DFT (PBEsol) gives MgHgO2 in P3m1, No. 156 a unit cell volume of 57.17 Å³ and a number of atoms in the cell of 4.
DFT (PBEsol) gives AgInTe2 in P4/mmm a unit cell volume (Z = 1) of 104.2 Å³ and a volume per atom of 26.05 Å³.
r2SCAN+rVV10 gives AgSbTe in Pnma, No. 62 a unit cell volume (12 atoms) of 392.4 Å³.
DFT (r2SCAN) gives Ba2Pt5Cu5 in Pmmm, No. 47 a unit cell volume of 212.6 Å³ and a number of atoms in the cell of 12.
r2SCAN+U predicts that CuNi2PtO5 in C2/m, No. 12 has a unit cell volume (36 atoms) of 383.4 Å³ and a volume per atom of 10.65 Å³.
DFT (PBEsol) predicts that Ca4N2ClI in R-3m has a unit cell volume (hexagonal axes, 24 atoms) of 485.5 Å³.
DFT-LDA predicts that RhCoAl2 in Fm-3m has a unit cell volume of 192.0 Å³ and a number of formula units Z of 4.
optB86b-vdW gives Zr2TaTe6 in C2/m, No. 12 a unit cell volume of 515.2 Å³ and a number of atoms in the cell of 18.
r2SCAN+U gives NaV2Br6 in Fdd2 a unit cell volume (72 atoms) of 2059 Å³.
rev-vdW-DF2 predicts that Mo3ReS5Te3 in Pm, No. 6 has a unit cell volume (12 atoms) of 247.3 Å³.
vdW-DF-cx gives Sc4O4(OH)2Se in R-3m a unit cell volume (hexagonal axes) of 442.3 Å³ and a number of formula units Z of 3.
DFT (r2SCAN) predicts that In4PSb3 in Pmm2 has a unit cell volume of 261.3 Å³, a number of atoms in the cell of 8 and a volume per atom of 32.66 Å³.
PET-MAD-S 1.6 (machine-learned potential) predicts that In4AlAs5 in R3m, No. 160 has a unit cell volume (hexagonal axes) of 817.7 Å³, a number of formula units Z of 3 and a volume per atom of 27.26 Å³.
hybrid DFT (HSE06) predicts that Cs2HgPdF6 in Fm-3m, No. 225 has a unit cell volume of 732.0 Å³ and a number of atoms in the cell of 40.
DFT (r2SCAN) predicts that NaAu2 in P63/mmc has a unit cell volume (12 atoms) of 243.6 Å³ and a volume per atom of 20.30 Å³.
DFT (PBE) gives Sc4Pt6Al7 in Im-3m, No. 229 a unit cell volume of 581.1 Å³ and a number of atoms in the cell of 34.
DFT (PBE) predicts that W4Cr in R-3m, No. 166 has a unit cell volume (hexagonal axes, 15 atoms) of 229.8 Å³ and a volume per atom of 15.32 Å³.
DFT (r2SCAN) predicts that Y2AgSi in Amm2, No. 38 has a unit cell volume (Z = 2) of 190.5 Å³.
HSE12s gives Nb2V3Al in R-3m, No. 166 a unit cell volume (hexagonal axes, 18 atoms) of 269.0 Å³.
DFT (r2SCAN) gives sodium tetraiodoaluminate in I-4, No. 82 a unit cell volume (Z = 2) of 570.1 Å³ and a volume per atom of 47.51 Å³.
DFT (r2SCAN) predicts that Ba12Zr9W2O36 in Cmmm, No. 65 has a unit cell volume (Z = 2) of 1765 Å³.
DFT (r2SCAN) predicts that In2GaAlS4 in I-4, No. 82 has a unit cell volume of 396.3 Å³ and a number of formula units Z of 2.
r2SCAN+rVV10 gives RbBCl3 in Pnnm a unit cell volume (20 atoms) of 483.6 Å³.
HSE12s gives BaLu2O4 in Cmcm, No. 63 a unit cell volume of 419.2 Å³ and a number of atoms in the cell of 28.